Simulation summary

HSE06 with spin–orbit coupling predicts that cubic PtBaGe (P213, #198) has a undoped conductivity over relaxation time (300 K) of 120 ×10¹⁸ per Ω m s, a undoped conductivity over relaxation time (600 K) of 120 ×10¹⁸ per Ω m s and a undoped conductivity over relaxation time (900 K) of 120 ×10¹⁸ per Ω m s.
r2SCAN with spin–orbit coupling gives Hf2TiS6 (C2/m) (remark: The undoped crystal's own electrons and holes change the coefficient by 10 μV/K or more up to 10¹⁸ per cm³ at 600 K and up to 10¹⁹ at 900 K, and the second set's often at heavier doping and lower temperature too. Those values hang on the gap, and on giving electrons and holes the same relaxation time. r2SCAN usually makes a gap too narrow. HSE06 gives these bands a gap of 1.28 eV) a undoped conductivity over relaxation time (best conducting, 600 K) of 0.025 ×10¹⁸ per Ω m s, a undoped conductivity over relaxation time (best conducting, 900 K) of 0.41 ×10¹⁸ per Ω m s, a undoped conductivity over relaxation time (second, 600 K) of 0.022 ×10¹⁸ per Ω m s, a undoped conductivity over relaxation time (second, 900 K) of 0.32 ×10¹⁸ per Ω m s, a undoped conductivity over relaxation time (third, 600 K) of 0.0079 ×10¹⁸ per Ω m s and a undoped conductivity over relaxation time (third, 900 K) of 0.17 ×10¹⁸ per Ω m s.
HSE06 with spin–orbit coupling predicts that trigonal trimagnesium dibismuthide has a undoped conductivity over relaxation time (300 K) of 26 ×10¹⁸ per Ω m s, a undoped conductivity over relaxation time (600 K) of 29 ×10¹⁸ per Ω m s and a undoped conductivity over relaxation time (900 K) of 34 ×10¹⁸ per Ω m s.
HSE06 with spin–orbit coupling predicts that triclinic In2ZnTeSe3 (P1, #1) has a undoped conductivity over relaxation time (900 K) of 0.00025 ×10¹⁸ per Ω m s.
r2SCAN with spin–orbit coupling predicts that wurtzite indium monophosphide has a undoped conductivity over relaxation time (600 K) of 5.6e-05 ×10¹⁸ per Ω m s and a undoped conductivity over relaxation time (900 K) of 0.0043 ×10¹⁸ per Ω m s.
r2SCAN with spin–orbit coupling gives orthorhombic zirconium trisulphide (ZrS3) (Cmcm, #63) (remark: The undoped crystal's own electrons and holes change the coefficient by 10 μV/K or more up to 10¹⁸ per cm³ at 900 K, and the second set's often at heavier doping and lower temperature too. Those values hang on the gap, and on giving electrons and holes the same relaxation time. r2SCAN usually makes a gap too narrow. HSE06 gives these bands a gap of 1.82 eV) a undoped conductivity over relaxation time (a, 900 K) of 0.0022 ×10¹⁸ per Ω m s, a undoped conductivity over relaxation time (b, 900 K) of 0.00042 ×10¹⁸ per Ω m s and a undoped conductivity over relaxation time (c, 900 K) of 0.0083 ×10¹⁸ per Ω m s.
r2SCAN with spin–orbit coupling predicts that AgAlGeTe4 (I-4) (remark: The undoped crystal's own electrons and holes change the coefficient by 10 μV/K or more up to 10¹⁸ per cm³ at 600 K and up to 10¹⁹ at 900 K, and the second set's often at heavier doping and lower temperature too. Those values hang on the gap, and on giving electrons and holes the same relaxation time. r2SCAN usually makes a gap too narrow. HSE06 gives these bands a gap of 0.88 eV) has a undoped conductivity over relaxation time (300 K) of 6.2e-05 ×10¹⁸ per Ω m s, a undoped conductivity over relaxation time (600 K) of 0.020 ×10¹⁸ per Ω m s and a undoped conductivity over relaxation time (900 K) of 0.20 ×10¹⁸ per Ω m s.
r2SCAN with spin–orbit coupling predicts that K2P2S6 (Immm) has a undoped conductivity over relaxation time (a, 900 K) of 0.00015 ×10¹⁸ per Ω m s, a undoped conductivity over relaxation time (b, 900 K) of 2.1e-05 ×10¹⁸ per Ω m s and a undoped conductivity over relaxation time (c, 900 K) of 0.00011 ×10¹⁸ per Ω m s.
r2SCAN with spin–orbit coupling gives Bi2WO6 (P42/mnm) a undoped conductivity over relaxation time (900 K) of 0.0011 ×10¹⁸ per Ω m s.
r2SCAN with spin–orbit coupling gives tetragonal GaInCuAgTe4 (I-4, #82) (remark: The undoped crystal's own electrons and holes change the coefficient by 10 μV/K or more up to 10¹⁸ per cm³ at 600 K and up to 10¹⁹ at 900 K, and the second set's often at heavier doping and lower temperature too. Those values, of which some even have their sign reversed, hang on the gap, and on giving electrons and holes the same relaxation time. r2SCAN usually makes a gap too narrow. HSE06 gives these bands a gap of 0.90 eV) a undoped conductivity over relaxation time (300 K) of 0.00021 ×10¹⁸ per Ω m s, a undoped conductivity over relaxation time (600 K) of 0.039 ×10¹⁸ per Ω m s and a undoped conductivity over relaxation time (900 K) of 0.27 ×10¹⁸ per Ω m s.
r2SCAN with spin–orbit coupling predicts that Hf2TiNi2Pd2As4 (Pm) (remark: The undoped crystal's own electrons and holes change the coefficient by 10 μV/K or more up to 10²⁰ per cm³ at 300 K, up to 10²¹ at 600 K and up to 10²¹ at 900 K, and the second set's often at heavier doping and lower temperature too. Those values, of which some even have their sign reversed, hang on the overlap, and on giving electrons and holes the same relaxation time. r2SCAN can close a real gap. HSE06 gives these bands no gap) has a undoped conductivity over relaxation time (300 K) of 12 ×10¹⁸ per Ω m s, a undoped conductivity over relaxation time (600 K) of 16 ×10¹⁸ per Ω m s and a undoped conductivity over relaxation time (900 K) of 20 ×10¹⁸ per Ω m s.
r2SCAN with spin–orbit coupling predicts that orthorhombic SnAg2SiS4 (Pmn21, #31) has a undoped conductivity over relaxation time (900 K) of 7.5e-05 ×10¹⁸ per Ω m s.
r2SCAN with spin–orbit coupling predicts that CdInSbS (R3m) (remark: The undoped crystal's own electrons and holes change the coefficient by 10 μV/K or more up to 10¹⁹ per cm³ at 300 K, up to 10¹⁹ at 600 K and up to 10²⁰ at 900 K, and the second set's often at heavier doping and lower temperature too. Those values hang on the gap, and on giving electrons and holes the same relaxation time. r2SCAN usually makes a gap too narrow. HSE06 gives these bands a gap of 0.04 eV) has a undoped conductivity over relaxation time (a, 300 K) of 1.3 ×10¹⁸ per Ω m s, a undoped conductivity over relaxation time (a, 600 K) of 3.1 ×10¹⁸ per Ω m s, a undoped conductivity over relaxation time (a, 900 K) of 5.2 ×10¹⁸ per Ω m s, a undoped conductivity over relaxation time (c, 300 K) of 0.70 ×10¹⁸ per Ω m s, a undoped conductivity over relaxation time (c, 600 K) of 1.9 ×10¹⁸ per Ω m s and a undoped conductivity over relaxation time (c, 900 K) of 3.4 ×10¹⁸ per Ω m s.
r2SCAN with spin–orbit coupling predicts that hexagonal GaBaAsO (P63mc, #186) has a undoped conductivity over relaxation time (a, 600 K) of 4.9e-05 ×10¹⁸ per Ω m s, a undoped conductivity over relaxation time (a, 900 K) of 0.0056 ×10¹⁸ per Ω m s, a undoped conductivity over relaxation time (c, 600 K) of 1.1e-06 ×10¹⁸ per Ω m s and a undoped conductivity over relaxation time (c, 900 K) of 9.9e-05 ×10¹⁸ per Ω m s.
r2SCAN with spin–orbit coupling predicts that stannite SnCdCu2Te4 (remark: The undoped crystal's own electrons and holes change the coefficient by 10 μV/K or more up to 10¹⁹ per cm³ at 300 K, up to 10²⁰ at 600 K and up to 10²⁰ at 900 K, and the second set's often at heavier doping and lower temperature too. Those values, of which some even have their sign reversed, hang on the gap, and on giving electrons and holes the same relaxation time. r2SCAN usually makes a gap too narrow. HSE06 gives these bands a gap of 0.51 eV) has a undoped conductivity over relaxation time (300 K) of 0.49 ×10¹⁸ per Ω m s, a undoped conductivity over relaxation time (600 K) of 2.1 ×10¹⁸ per Ω m s and a undoped conductivity over relaxation time (900 K) of 4.5 ×10¹⁸ per Ω m s.
r2SCAN with spin–orbit coupling gives rhombohedral Ru3Nb2Ge2 (R3m, #160) (remark: The undoped crystal's own electrons and holes change the coefficient by 10 μV/K or more up to 10¹⁸ per cm³ at 300 K, up to 10¹⁹ at 600 K and up to 10²⁰ at 900 K, and the second set's often at heavier doping and lower temperature too. Those values, of which some even have their sign reversed, hang on the gap, and on giving electrons and holes the same relaxation time. HSE06 gives these bands a gap of 0.69 eV) a undoped conductivity over relaxation time (300 K) of 0.021 ×10¹⁸ per Ω m s, a undoped conductivity over relaxation time (600 K) of 0.70 ×10¹⁸ per Ω m s and a undoped conductivity over relaxation time (900 K) of 2.9 ×10¹⁸ per Ω m s.
HSE06 with spin–orbit coupling predicts that kawazulite (Bi2Te2Se) has a undoped conductivity over relaxation time (a, 300 K) of 0.032 ×10¹⁸ per Ω m s, a undoped conductivity over relaxation time (a, 600 K) of 0.94 ×10¹⁸ per Ω m s, a undoped conductivity over relaxation time (a, 900 K) of 3.5 ×10¹⁸ per Ω m s, a undoped conductivity over relaxation time (c, 300 K) of 0.0052 ×10¹⁸ per Ω m s, a undoped conductivity over relaxation time (c, 600 K) of 0.16 ×10¹⁸ per Ω m s and a undoped conductivity over relaxation time (c, 900 K) of 0.64 ×10¹⁸ per Ω m s.
r2SCAN with spin–orbit coupling predicts that hexagonal MoW3S8 (P-6m2, #187) (remark: The undoped crystal's own electrons and holes change the coefficient by 10 μV/K or more up to 10¹⁸ per cm³ at 900 K, and the second set's often at heavier doping and lower temperature too. Those values hang on the gap, and on giving electrons and holes the same relaxation time. r2SCAN usually makes a gap too narrow) has a undoped conductivity over relaxation time (600 K) of 0.00056 ×10¹⁸ per Ω m s and a undoped conductivity over relaxation time (900 K) of 0.021 ×10¹⁸ per Ω m s.
r2SCAN with spin–orbit coupling predicts that rhombohedral Sn2Ru3Ta2 (R3m, #160) (remark: The undoped crystal's own electrons and holes change the coefficient by 10 μV/K or more up to 10¹⁹ per cm³ at 600 K and up to 10¹⁹ at 900 K, and the second set's often at heavier doping and lower temperature too. Those values hang on the gap, and on giving electrons and holes the same relaxation time. HSE06 gives these bands a gap of 0.84 eV) has a undoped conductivity over relaxation time (300 K) of 0.00031 ×10¹⁸ per Ω m s, a undoped conductivity over relaxation time (600 K) of 0.083 ×10¹⁸ per Ω m s and a undoped conductivity over relaxation time (900 K) of 0.68 ×10¹⁸ per Ω m s.
r2SCAN with spin–orbit coupling gives orthorhombic Bi2Sr2O7 (Imma, #74) (remark: The undoped crystal's own electrons and holes change the coefficient by 10 μV/K or more up to 10¹⁸ per cm³ at 600 K and up to 10¹⁹ at 900 K, and the second set's often at heavier doping and lower temperature too. Those values, of which some even have their sign reversed, hang on the gap, and on giving electrons and holes the same relaxation time. r2SCAN usually makes a gap too narrow. HSE06 gives these bands a gap of 1.71 eV) a undoped conductivity over relaxation time (a, 600 K) of 0.0029 ×10¹⁸ per Ω m s, a undoped conductivity over relaxation time (a, 900 K) of 0.074 ×10¹⁸ per Ω m s, a undoped conductivity over relaxation time (b, 600 K) of 0.0036 ×10¹⁸ per Ω m s, a undoped conductivity over relaxation time (b, 900 K) of 0.091 ×10¹⁸ per Ω m s, a undoped conductivity over relaxation time (c, 600 K) of 0.0038 ×10¹⁸ per Ω m s and a undoped conductivity over relaxation time (c, 900 K) of 0.094 ×10¹⁸ per Ω m s.
r2SCAN with spin–orbit coupling gives monoclinic ZrCu2TeSeS (C2/m, #12) (remark: The undoped crystal's own electrons and holes change the coefficient by 10 μV/K or more up to 10¹⁹ per cm³ at 600 K and up to 10¹⁹ at 900 K, and the second set's often at heavier doping and lower temperature too. Those values hang on the gap, and on giving electrons and holes the same relaxation time. r2SCAN usually makes a gap too narrow. HSE06 gives these bands a gap of 0.70 eV) a undoped conductivity over relaxation time (third, 300 K) of 0.0022 ×10¹⁸ per Ω m s, a undoped conductivity over relaxation time (third, 600 K) of 0.088 ×10¹⁸ per Ω m s and a undoped conductivity over relaxation time (third, 900 K) of 0.35 ×10¹⁸ per Ω m s.
HSE06 with spin–orbit coupling gives monoclinic Sn2Cd2SbP3 (C2, #5) a undoped conductivity over relaxation time (best conducting, 600 K) of 0.0014 ×10¹⁸ per Ω m s, a undoped conductivity over relaxation time (best conducting, 900 K) of 0.036 ×10¹⁸ per Ω m s, a undoped conductivity over relaxation time (second, 600 K) of 0.0013 ×10¹⁸ per Ω m s, a undoped conductivity over relaxation time (second, 900 K) of 0.033 ×10¹⁸ per Ω m s, a undoped conductivity over relaxation time (third, 600 K) of 0.0012 ×10¹⁸ per Ω m s and a undoped conductivity over relaxation time (third, 900 K) of 0.029 ×10¹⁸ per Ω m s.
r2SCAN with spin–orbit coupling gives monoclinic IrSnS (P21/c, #14) (remark: The undoped crystal's own electrons and holes change the coefficient by 10 μV/K or more up to 10¹⁹ per cm³ at 600 K and up to 10¹⁹ at 900 K, and the second set's often at heavier doping and lower temperature too. Those values hang on the gap, and on giving electrons and holes the same relaxation time. r2SCAN usually makes a gap too narrow. HSE06 gives these bands a gap of 0.70 eV) a undoped conductivity over relaxation time (best conducting, 300 K) of 0.0048 ×10¹⁸ per Ω m s, a undoped conductivity over relaxation time (best conducting, 600 K) of 0.35 ×10¹⁸ per Ω m s, a undoped conductivity over relaxation time (best conducting, 900 K) of 1.9 ×10¹⁸ per Ω m s, a undoped conductivity over relaxation time (second, 300 K) of 0.0036 ×10¹⁸ per Ω m s, a undoped conductivity over relaxation time (second, 600 K) of 0.22 ×10¹⁸ per Ω m s and a undoped conductivity over relaxation time (second, 900 K) of 1.1 ×10¹⁸ per Ω m s.
HSE06 with spin–orbit coupling predicts that monoclinic lithium monophosphide (LiP) (P21/c, #14) has a undoped conductivity over relaxation time (900 K) of 0.00090 ×10¹⁸ per Ω m s.
HSE06 with spin–orbit coupling predicts that rhombohedral Bi2GeSe4 (R-3m, #166) has a undoped conductivity over relaxation time (300 K) of 0.0011 ×10¹⁸ per Ω m s, a undoped conductivity over relaxation time (600 K) of 0.092 ×10¹⁸ per Ω m s and a undoped conductivity over relaxation time (900 K) of 0.60 ×10¹⁸ per Ω m s.
r2SCAN with spin–orbit coupling gives tetragonal InAgGeSe4 (I-4, #82) a undoped conductivity over relaxation time (900 K) of 0.0027 ×10¹⁸ per Ω m s.
HSE06 with spin–orbit coupling gives Zr2Pt2InSb (I-42d) a undoped conductivity over relaxation time (600 K) of 0.00012 ×10¹⁸ per Ω m s and a undoped conductivity over relaxation time (900 K) of 0.0093 ×10¹⁸ per Ω m s.
HSE06 with spin–orbit coupling gives monoclinic SnBiAgS3 (P21/m, #11) a undoped conductivity over relaxation time (best conducting, 600 K) of 9.4e-05 ×10¹⁸ per Ω m s, a undoped conductivity over relaxation time (best conducting, 900 K) of 0.0091 ×10¹⁸ per Ω m s, a undoped conductivity over relaxation time (second, 600 K) of 7.5e-05 ×10¹⁸ per Ω m s, a undoped conductivity over relaxation time (second, 900 K) of 0.0069 ×10¹⁸ per Ω m s, a undoped conductivity over relaxation time (third, 600 K) of 3e-05 ×10¹⁸ per Ω m s and a undoped conductivity over relaxation time (third, 900 K) of 0.0030 ×10¹⁸ per Ω m s.
r2SCAN with spin–orbit coupling gives Bi6GeTe10 (R-3m) (remark: The undoped crystal's own electrons and holes change the coefficient by 10 μV/K or more up to 10¹⁹ per cm³ at 300 K, up to 10²⁰ at 600 K and up to 10²⁰ at 900 K, and the second set's often at heavier doping and lower temperature too. Those values, of which some even have their sign reversed, hang on the gap, and on giving electrons and holes the same relaxation time. r2SCAN usually makes a gap too narrow. HSE06 gives these bands a gap of 0.02 eV) a undoped conductivity over relaxation time (300 K) of 0.50 ×10¹⁸ per Ω m s, a undoped conductivity over relaxation time (600 K) of 2.3 ×10¹⁸ per Ω m s and a undoped conductivity over relaxation time (900 K) of 4.9 ×10¹⁸ per Ω m s.
r2SCAN with spin–orbit coupling gives monoclinic thorium triselenide (ThSe3) (P21/m, #11) (remark: The undoped crystal's own electrons and holes change the coefficient by 10 μV/K or more up to 10¹⁸ per cm³ at 900 K, and the second set's often at heavier doping and lower temperature too. Those values hang on the gap, and on giving electrons and holes the same relaxation time. r2SCAN usually makes a gap too narrow. HSE06 gives these bands a gap of 2.04 eV) a undoped conductivity over relaxation time (900 K) of 0.0034 ×10¹⁸ per Ω m s.
HSE06 with spin–orbit coupling predicts that monoclinic Ca2Sb2O2Se3 (C2/m, #12) has a undoped conductivity over relaxation time (300 K) of 1e-05 ×10¹⁸ per Ω m s, a undoped conductivity over relaxation time (600 K) of 0.013 ×10¹⁸ per Ω m s and a undoped conductivity over relaxation time (900 K) of 0.19 ×10¹⁸ per Ω m s.
r2SCAN with spin–orbit coupling gives monoclinic Pt4SrAs6 (C2/c, #15) (remark: The undoped crystal's own electrons and holes change the coefficient by 10 μV/K or more up to 10¹⁹ per cm³ at 600 K and up to 10²⁰ at 900 K, and the second set's often at heavier doping and lower temperature too. Those values, of which some even have their sign reversed, hang on the gap, and on giving electrons and holes the same relaxation time. r2SCAN usually makes a gap too narrow. HSE06 gives these bands a gap of 0.49 eV) a undoped conductivity over relaxation time (third, 300 K) of 0.0034 ×10¹⁸ per Ω m s, a undoped conductivity over relaxation time (third, 600 K) of 0.25 ×10¹⁸ per Ω m s and a undoped conductivity over relaxation time (third, 900 K) of 1.3 ×10¹⁸ per Ω m s.